First-principles data

| formula | theory | remark | result | measured |
|---|---|---|---|---|
| Yb on GaP(110) | r2SCAN with HSE06 band edges | this method failed a lab check: a barrier's change between two contacts on one III–V crystal; this method failed a lab check: a barrier's change between two nitrides or other such compounds on Si or Ge | Schottky barrier height for electrons 1.07 eV; Schottky barrier height for holes 1.17 eV | - |
| CaAgAs(0001)/Sr$_{2}$PdO$_{3}$(001) heterojunction | r2SCAN+rVV10 with HSE06 band edges | - | ΔE$_{v}$ (CaAgAs relative to Sr$_{2}$PdO$_{3}$) 2.04 eV | - |
| tetragonal AgInSe$_{2}$ | RPBE | - | ΔE$_{f}$ -0.42 eV/atom | formation enthalpy -241.8 kJ/mol |
| amorphous Ba0.7Ta0.3O1.45 on 4H-SiC | r2SCAN with hybrid band edges | a learned potential made the glass | VBO (hole barrier) 2.017 eV | - |